Computed values

| compound | symmetry | functional | volume-normalized absorption cross section of a small nanosphere in water (400–700 nm) [μm²/μm³] | volume-normalized absorption cross section of a small nanosphere in water (700–1350 nm) [μm²/μm³] |
|---|---|---|---|---|
| LaPtCuAl₂ | P4/nmm | r²SCAN | 27 | 4.8 |
| LaPdAl3 | I-4m2 | r²SCAN | 17 | 7.5 |
| ZnZr₆N₄ | Cmcm | r²SCAN | 19 | 4.8 |
| HfTa₂P | Cmcm | r²SCAN | 12 | 4.5 |
| PuNi3-type NdIr₃ | - | r²SCAN | 11 | 3.1 |
| Pt₇Sb | Fm3̄m | r²SCAN | 14 | 3.5 |
| La₂Cu₅Al₅ | Pmmm | r²SCAN | 14 | 5.1 |
| PdAgAu₂ | P4/mmm | r²SCAN | 23 | 4.9 |
| Sc₄MgRu₃ | P4/mmm | r²SCAN | 16 | 8.0 |
| BaMg₂PtAg | I4mm | r²SCAN | 32 | 4.4 |
| Th₂Al₂Se | R3̄m | r2SCAN+rVV10 | 20 | 6.0 |
| Ca₃Ni₄Cu₂ | C2/m | r²SCAN | 19 | 5.2 |